Simulation summary

Within HSE06 hybrid DFT, a CFNSSn(011) slab (space group Pnma) (Sn-terminated, with NF beneath, from the bulk band edges) is found to have a surface ionization energy of 5.8 eV. an Al$_{2}$AsCuSe$_{2}$(001) slab (space group I$\bar{4}$m2) was studied in r2SCAN meta-GGA, where its surface ionization energy equals 4.9 eV.